First-principles data

Task: estimate the DFT (r2SCAN) result for LiMg15 (space group P-6m2).
Answer: mean atomic volume 22 Å3/atom

Task: estimate the DFT (r2SCAN) result for CeIr$_2$B$_2$C (space group I4/mmm).
Answer: volume dependence of the magnetic moment, ∂ln m/∂ln V 4.90 and inverse volume compressibility 236 GPa

Q: What does DFT (r2SCAN) give for NbRu$_2$Cu (space group P4/mmm)?
A: The Nb–Ru nearest-neighbor distance is 2.67 Å and the Ru–Cu nearest-neighbor distance is 2.67 Å.

Task: estimate the DFT (r2SCAN) result for NaLi$_2$CeSb$_2$ (space group P$\bar{3}$m1).
Answer: energy above hull (E$_{hull}$) 0.0 meV/atom, cohesive energy per atom 3.18 eV per atom, mass density 4.79 g/cc and ΔH$_f$ (incl. SOC) -0.968 eV per atom

Task: estimate the r2SCAN with HSE06 band edges result for Mg on In's site in Cu2In2TeS3 (space group C2) (in the growth that favours it most).
Answer: defect formation energy at mid-gap 0.50 eV

Task: estimate the WC result for the (110) Ti$_2$FeCoSb$_2$ surface (space group I$\bar{4}$2d) (film 8.3 angstroms in thickness) (remark: doubtful: it includes the strain energy of another functional's geometry).
Answer: γ$_{surf}$ 1.9 J/m²

Task: estimate the SG4 result for SrPbF6 (space group R-3).
Answer: shear modulus (VRH average) 8.79 GPa, VRH-averaged elastic modulus E 18.62 GPa, elastic stiffness coefficient c$_{11}$ 18.08 GPa, elastic stiffness coefficient c$_{12}$ -5.92 GPa and elastic stiffness coefficient c$_{13}$ 6.47 GPa

Task: estimate the DFT (r2SCAN) result for the (101) ZnBeGe$_2$N$_4$ surface (space group I$\bar{4}$) (terminated by a half layer of Zn, with N beneath).
Answer: work function 5.4 eV

Experiment gives ZnTa2O6 (Pbcn) a band gap of 4.36 eV.
Task: estimate the r2SCAN+D3 result for trirutile ZnTa$_2$O$_6$.
Answer: calculated E$_{gap}$ 3.5 eV

Task: estimate the PET-OMAD-S (machine-learned potential) result for MgIr$_2$Ga (space group P4/mmm) ((100) in-plane biaxial strain of -0.75%).
Answer: frequency of the lowest Γ-point optical mode (negative values denote imaginary frequencies) 81.66 cm⁻¹

Task: estimate the r2SCAN+rVV10 result for Y$_4$PTe$_3$ (space group Cmmm).
Answer: G 41.1 GPa, elastic modulus (E) 103 GPa, Poisson ratio (ν) 0.26, mass density 5.81 g/cc, inverse volume compressibility 70.3 GPa and A$_U$ 1.1

Q: What does DFT (r2SCAN) give for TlCu4TeSe2 (space group P4/mmm)?
A: The magnetic moment per atom is 0.0 μB per atom.